Within optB88-vdW, Cr₂FeAl (Pmmm) (remark: doubtful) is found to have a net magnetization of 0.22 μB/atom.
Within r²SCAN+U, a Ba₄CoNbO₈(111) slab (Cmmm) (terminated by O over 2 Ba) is found to have a Co magnetic moment (topmost sites, within atomic spheres) of 2.80 μB.
Experiment gives Pt (Fm-3m) a C44 of 76 GPa (fcc). Within vdW-DF-cx, platinum (Pt) is found to have a C33 of 346 GPa, a C44 of 71.1 GPa and a C66 of 71.1 GPa.
Within r2SCAN meta-GGA, Nb3Au2 (I4/mmm) is found to have an elastic modulus c11 of 254 GPa, an elastic modulus c12 of 165 GPa, an elastic modulus c13 of 140 GPa, an elastic modulus c33 of 286 GPa, an elastic modulus c44 of 55.2 GPa and an elastic modulus c66 of 86.3 GPa.
CaAg₂Al (P6₃/mmc) was studied in r2SCAN meta-GGA, where its average DOS within approximately ±0.2 eV of the Fermi level equals 0.371 states/eV per atom.
Within r2SCAN meta-GGA, a ZnAlReO₃N(001) slab (P-4m2) is found to have a γ_surf of 1.51 J m-2.
CoNi₈ (I4/mmm) was studied in r2SCAN meta-GGA, where its elastic modulus c11 equals 409 GPa, its elastic modulus c12 equals 89.2 GPa, its elastic modulus c13 equals 174 GPa, its elastic modulus c33 equals 314 GPa, its elastic modulus c44 equals 151 GPa and its elastic modulus c66 equals 64.4 GPa.
Within r2SCAN meta-GGA, a NiSi₃P₂(11-1) slab (P1) (terminated by 1.5 Si (out of 2 Si) over Si) is found to have a vacuum work function of 5.02 eV.
Sr₂GeAsN (P2₁/m) was studied in r2SCAN meta-GGA, where its Sr phonon band center equals 118 1/cm, its Ge phonon band center equals 185 1/cm, its As phonon band center equals 124 1/cm and its N phonon band center equals 393 1/cm.
RbYO₂ (R-3m) (+2.25% shear deformation between [11-20] and [1-100]) was studied in DFT (PBEsol), where its E_strain equals 1.832 meV/atom and its stress in shear equals 1.555 GPa.
CaMn₂Bi₂ (P2₁/m) (at T = 300 K) was studied in r2SCAN meta-GGA, where its κ_L along a in a single 100 nm grain equals 0.81 W/(m K), its κ_L along b in a single 100 nm grain equals 1.1 W/(m K) and its c-axis lattice thermal conductivity of a single 100 nm grain equals 0.83 W/(m K).
Ta₄HfSSe₉ (R3m) was studied in rVV10, where its volume per atom equals 23.1 Å³ per atom.